Simulation summary

Au3Ag (space group Pmm2), at 1.5 GPa by hybrid DFT (HSE06) => calculated band gap 0.00 eV
Pu2Cl5 (space group C2/c) by hybrid DFT (HSE06) => calculated band gap 0.43 eV
Mg3ZnIn8S16 (space group Pm) by an optimally tuned hybrid with spin-orbit coupling => calculated band gap 2.44 eV
PbCd3Si2O9 (space group P21/c) by hybrid DFT (HSE06) => calculated band gap 2.33 eV
Li4TbY3S8 (space group R-3m) by hybrid DFT (HSE06) (remark: 4f levels left out) => calculated band gap 2.88 eV
InAl5P2As4 (space group P3m1), at 2 GPa by hybrid DFT (HSE06) => calculated band gap 1.27 eV
C6H9BBr3P (space group P21/c) by r2SCAN+rVV10 => calculated band gap 4.09 eV
FeP2O6 (space group C2/c) by r2SCAN+U => calculated band gap 3.28 eV